At the DFT (r2SCAN) level, LaPt3As (I4mm) shows a principal component of the electric field gradient at the lanthanum site of 0.69 ×10²¹ V/m², a quadrupole asymmetry parameter for lanthanum of 0.00, a magnitude of the La quadrupole coupling constant of 3.42 MHz, a highest La NQR frequency of 0.733 MHz, a principal component of the electric field gradient at the arsenic site of -1.49 ×10²¹ V/m² and a quadrupole asymmetry parameter for arsenic of 0.00.
At the DFT (r2SCAN) level, Zr2VNi4As4 (Pm) shows a principal component of the electric field gradient at the vanadium site of 0.86 ×10²¹ V/m², a quadrupole asymmetry parameter for vanadium of 0.85, a magnitude of the V quadrupole coupling constant of 1.08 MHz and a highest V NQR frequency of 0.214 MHz.
At the r2SCAN+U level, Ca2Cr2O7 (C2/m) shows a principal component of the electric field gradient at the calcium site of 2.47 ×10²¹ V/m², a quadrupole asymmetry parameter for calcium of 0.54, a magnitude of the Ca quadrupole coupling constant of 2.43 MHz, a highest Ca NQR frequency of 0.506 MHz, a principal component of the electric field gradient at the chromium site of 3.39 ×10²¹ V/m² and a quadrupole asymmetry parameter for chromium of 0.71.
According to DFT (r2SCAN), SrNiRhAl5 (Imm2) has a principal component of the electric field gradient at the strontium site of 6.52 ×10²¹ V/m², a quadrupole asymmetry parameter for strontium of 0.18, a magnitude of the Sr quadrupole coupling constant of 48.1 MHz, a highest Sr NQR frequency of 7.99 MHz, a principal component of the electric field gradient at the nickel site of -1.82 ×10²¹ V/m² and a quadrupole asymmetry parameter for nickel of 0.68.
According to DFT (r2SCAN), Sr5Cu2Ga (I4/mcm) has a principal component of the electric field gradient at the copper site of -2.15 ×10²¹ V/m², a quadrupole asymmetry parameter for copper of 0.94, a magnitude of the Cu quadrupole coupling constant of 11.4 MHz and a highest Cu NQR frequency of 6.51 MHz.
According to r2SCAN+rVV10, Cs2Ce2Se5 (Cmce) has a principal component of the electric field gradient at the cesium site of -8.94 ×10²¹ V/m², a quadrupole asymmetry parameter for cesium of 0.48, a magnitude of the Cs quadrupole coupling constant of 0.741 MHz and a highest Cs NQR frequency of 0.155 MHz.
According to r2SCAN+rVV10, Fr2RbTaPo4 (I-42m) has a principal component of the electric field gradient at the tantalum site of 0.20 ×10²¹ V/m², a quadrupole asymmetry parameter for tantalum of 0.00, a magnitude of the Ta quadrupole coupling constant of 15.5 MHz, a highest Ta NQR frequency of 3.31 MHz, a principal component of the electric field gradient at the polonium site of 8.96 ×10²¹ V/m² and a quadrupole asymmetry parameter for polonium of 0.25.
At the DFT (r2SCAN) level, FeCoPt2 (P4/mmm) shows a principal component of the electric field gradient at the iron site of -1.81 ×10²¹ V/m², a quadrupole asymmetry parameter for iron of 0.00, a principal component of the electric field gradient at the cobalt site of -4.37 ×10²¹ V/m², a quadrupole asymmetry parameter for cobalt of 0.00, a magnitude of the Co quadrupole coupling constant of 44.4 MHz and a highest Co NQR frequency of 9.52 MHz.
According to r2SCAN+rVV10, Sr2CaLaS4 (P2/m) has a principal component of the electric field gradient at the calcium site of -0.21 ×10²¹ V/m², a quadrupole asymmetry parameter for calcium of 0.72, a magnitude of the Ca quadrupole coupling constant of 0.208 MHz, a highest Ca NQR frequency of 0.042 MHz, a principal component of the electric field gradient at the lanthanum site of 1.49 ×10²¹ V/m² and a quadrupole asymmetry parameter for lanthanum of 0.88.
At the DFT (r2SCAN) level, MgRhPd14 (Amm2) shows a principal component of the electric field gradient at the magnesium site of 0.28 ×10²¹ V/m², a quadrupole asymmetry parameter for magnesium of 0.04, a magnitude of the Mg quadrupole coupling constant of 1.33 MHz, a highest Mg NQR frequency of 0.399 MHz, a principal component of the electric field gradient at the rhodium site of -4.08 ×10²¹ V/m² and a quadrupole asymmetry parameter for rhodium of 0.82.
At the DFT (r2SCAN) level, Sc2Ag2C (R-3m) shows a principal component of the electric field gradient at the carbon site of 0.95 ×10²¹ V/m² and a quadrupole asymmetry parameter for carbon of 0.00.
At the DFT (r2SCAN) level, SmCrS3 (Pnma) shows a principal component of the electric field gradient at the chromium site of -2.22 ×10²¹ V/m², a quadrupole asymmetry parameter for chromium of 0.65, a magnitude of the Cr quadrupole coupling constant of 8.05 MHz and a highest Cr NQR frequency of 4.29 MHz.
According to DFT (r2SCAN), SrPt4As6 (C2/c) has a principal component of the electric field gradient at the strontium site of -3.29 ×10²¹ V/m², a quadrupole asymmetry parameter for strontium of 0.42, a magnitude of the Sr quadrupole coupling constant of 24.2 MHz and a highest Sr NQR frequency of 3.98 MHz.
At the DFT (r2SCAN) level, cesium hexafluoroosmate(V) (CsOsF6) (R-3m) shows a principal component of the electric field gradient at the cesium site of 3.92 ×10²¹ V/m², a quadrupole asymmetry parameter for cesium of 0.00, a magnitude of the Cs quadrupole coupling constant of 0.325 MHz, a highest Cs NQR frequency of 0.070 MHz, a principal component of the electric field gradient at the fluorine site of 13.7 ×10²¹ V/m² and a quadrupole asymmetry parameter for fluorine of 0.06.
According to r2SCAN+rVV10, Ba4SnAs4 (P4_2/nmc) has a principal component of the electric field gradient at the arsenic site of 21.9 ×10²¹ V/m², a quadrupole asymmetry parameter for arsenic of 0.27, a magnitude of the As quadrupole coupling constant of 165 MHz and a highest As NQR frequency of 83.5 MHz.
According to DFT (r2SCAN), PmCuOS (P4/nmm) has a principal component of the electric field gradient at the copper site of 0.32 ×10²¹ V/m², a quadrupole asymmetry parameter for copper of 0.00, a magnitude of the Cu quadrupole coupling constant of 1.68 MHz, a highest Cu NQR frequency of 0.840 MHz, a principal component of the electric field gradient at the oxygen site of 1.22 ×10²¹ V/m² and a quadrupole asymmetry parameter for oxygen of 0.00.